First-principles data

compound  space group  method  result
EuO6Ta2  Pnma  r2SCAN+U  mean Eu spin magnetic moment including the spin polarization it induces 6.99 Bohr magnetons
MnHf(AsO4)2  I-4m2  r2SCAN+U  mean Mn spin magnetic moment including the spin polarization it induces 5 Bohr magnetons
Br2V  P-3m1  r2SCAN+U+rVV10  mean V spin magnetic moment including the spin polarization it induces 3 Bohr magnetons
SrVO3  I4/mcm  r2SCAN+U  mean V spin magnetic moment including the spin polarization it induces 1 Bohr magnetons
IrPtVZn  P4mm  r²SCAN  mean V spin magnetic moment including the spin polarization it induces 1.02 Bohr magnetons
Sr2TmReO6  Fm-3m  r²SCAN  mean Re spin magnetic moment including the spin polarization it induces 1.97 Bohr magnetons
PtRuO4  Cmmm  r²SCAN  mean Ru spin magnetic moment including the spin polarization it induces 1.63 Bohr magnetons
Ca2MnS3  Pnma  r²SCAN  mean Mn spin magnetic moment including the spin polarization it induces 4.88 Bohr magnetons
LiO3Os  R-3c  r²SCAN  mean Os spin magnetic moment including the spin polarization it induces 2.03 Bohr magnetons
GdOSbZn  P4/nmm  r²SCAN  mean Gd spin magnetic moment including the spin polarization it induces 7 Bohr magnetons
Cr2Mn7Zr3  R-3m  r²SCAN  mean Cr spin magnetic moment including the spin polarization it induces 3.09 Bohr magnetons
AcAl3EuO7  P2_1  r2SCAN+U  mean Eu spin magnetic moment including the spin polarization it induces 6.99 Bohr magnetons